DFT results

When Bi₆ZrO₈(PO₄)₂ [C2, monoclinic] is calculated with DFT-r2SCAN, the valence-band hole effective mass at an angle of 11° to the reciprocal axis c* is 1.7 m_0, the m_h at 11° to [100] is 4.7 m_0 and the m_h* along b is 8.6 m_0.

We ran DFT-r2SCAN on GaPOSe₃ [P1, triclinic] and found that its effective hole mass along a direction 18 degrees from the crystallographic b axis is 1.0 m_0, its valence-band hole effective mass at an angle of 5° to the reciprocal axis c* is 1.3 m_0 and its m_h at 17° to [100] is 3.1 m_0.

When KPdHCl₆ [P1̄, triclinic] is calculated with r2SCAN+rVV10, the hole eff. mass (16° from [011̄]) is 2.6 m_0, the hole eff. mass (16° from [011]) is 3.8 m_0 and the hole mass 12° off the bc-plane normal is 17 m_0.

When Ca₄TiN₄ [P1̄, triclinic] is calculated with DFT-r2SCAN, the hole mass 23° off the bc-plane normal is 1.1 m_0, the effective hole mass along a direction 21 degrees from the crystallographic b axis is 1.9 m_0 and the valence-band hole effective mass at an angle of 35° to the reciprocal axis c* is 7.5 m_0.

When Cu2V2O7 [C2/m] is calculated with DFT-r2SCAN, the hole mass 17° off the bc-plane normal is 5.7 m_0, the m_h* along b is 6.8 m_0 and the hole eff. mass (17° from c) is 14 m_0.

When AsS₂ [C2/m, monoclinic] is calculated with r2SCAN+rVV10, the m_h* along b is 0.21 m_0, the hole effective mass along a is 0.24 m_0 and the out-of-plane hole effective mass (⊥ ab) is 22 m_0.

We ran r2SCAN+rVV10 on K₂Tl₂CdCl₆ [C2/m, monoclinic] and found that its hole eff. mass (15° from [101]) is 0.87 m_0, its m_h* along b is 1.4 m_0 and its hole eff. mass (13° from [101̄]) is 2.9 m_0.

When C₆H₁₂BO₄N₂Br [P1, triclinic] is calculated with r2SCAN+rVV10, the m_h at 11° to [100] is 25 m_0 and the hole eff. mass (26° from [110]) is 38 m_0.

We ran r2SCAN+rVV10 on C₂₄H₂₈Ni₂ [P1̄, triclinic] and found that its hole eff. mass (10° from [11̄0]) is 3.5 m_0, its hole eff. mass (21° from [111̄]) is 6.3 m_0 and its hole eff. mass (16° from [101]) is 17 m_0.

We ran DFT-r2SCAN on SrCaCu₂O₄ [I4/mmm, tetragonal] and found that its m_h* (ab plane) is 0.31 m_0.

We ran r2SCAN+rVV10 on KZnAsSe3 [P21/m] and found that its m_h* along b is 0.31 m_0, its hole mass 7° off the bc-plane normal is 1.9 m_0 and its hole eff. mass (7° from c) is 7.6 m_0.

We ran DFT-r2SCAN on Li₂AmSiO₄ [I4̄2m, tetragonal] and found that its m_h* (ab plane) is 25 m_0 and its m_h* (∥ c) is 29 m_0.

We ran r2SCAN+rVV10 on C₁₇H₁₁N₃ [P1̄, triclinic] and found that its effective hole mass along a direction 9 degrees from the crystallographic b axis is 3.2 m_0, its valence-band hole effective mass at an angle of 20° to the reciprocal axis c* is 9.8 m_0 and its m_h at 25° to [100] is 31 m_0.

We ran DFT-r2SCAN on BaCuAmO₂(BO₃) [P4bm, tetragonal] and found that its m_h* (ab plane) is 14 m_0.

When AuInS [P21/c] is calculated with DFT-r2SCAN, the hole mass 11° off the bc-plane normal is 0.21 m_0, the m_h* along b is 0.50 m_0 and the hole eff. mass (11° from c) is 2.4 m_0.

We ran r2SCAN+U on Ca2MnHfO6 [P21/c] and found that its hole effective mass perpendicular to the bc plane is 5.8 m_0, its m_h* (∥ c) is 7.1 m_0 and its m_h* along b is 7.4 m_0.

When KCrH₂F₆ [C2/c, monoclinic] is calculated with r2SCAN+U, the m_h* (∥ c) is 6.5 m_0.

We ran r2SCAN+rVV10 on Tl₃Er₂SbS₆ [C2/m, monoclinic] and found that its valence-band hole effective mass at an angle of 7° to the reciprocal axis c* is 0.35 m_0 and its m_h* perpendicular to that direction is 0.66 m_0.

We ran DFT-r2SCAN on K₃YPu₂O₉ [P3̄m1, trigonal] and found that its m_h* (ab plane) is 14 m_0 and its m_h* (∥ c) is 8.5 m_0.

When Li₆Rh₂O₇ [P1̄, triclinic] is calculated with DFT-r2SCAN, the hole mass 14° off the bc-plane normal is 1.9 m_0, the valence-band hole effective mass at an angle of 13° to the reciprocal axis c* is 2.6 m_0 and the effective hole mass along a direction 17 degrees from the crystallographic b axis is 5.2 m_0.

When CrZr6I12 [R-3] is calculated with r2SCAN+rVV10, the m_h* (ab plane) is 7.2 m_0 and the m_h* (∥ c) is 5.9 m_0.

When SnNbF₇ [P2₁/m, monoclinic] is calculated with r2SCAN+rVV10, the m_h* (∥ c) is 3.6 m_0, the m_h* along b is 5.0 m_0 and the hole effective mass perpendicular to the bc plane is 5.2 m_0.

When AcRuTlH6 [P3m1] is calculated with DFT-r2SCAN, the m_h* (ab plane) is 2.8 m_0 and the m_h* (∥ c) is 0.36 m_0.

When Tl2MnF5 [P4/mmm] is calculated with r2SCAN+U, the m_h* (∥ c) is 0.97 m_0.